* BaSnTeO6 (P-31c): DFT (r2SCAN) vibrational entropy at 50 K 19.8 J/(mol K), vibrational entropy at 100 K 56.7 J/(mol K), vibrational entropy at 200 K 126.9 J/(mol K), vibrational entropy at 298 K 188.1 J/(mol K), vibrational entropy at 600 K 321.3 J/(mol K), vibrational entropy at 1000 K 430.2 J/(mol K)
* Bi2Fe4O9 (Pbam): r²SCAN+U vibrational entropy at 50 K 32 J/(mol K), vibrational entropy at 100 K 94 J/(mol K), vibrational entropy at 200 K 222 J/(mol K), vibrational entropy at 298 K 330 J/(mol K), vibrational entropy at 600 K 558 J/(mol K), vibrational entropy at 1000 K 741 J/(mol K)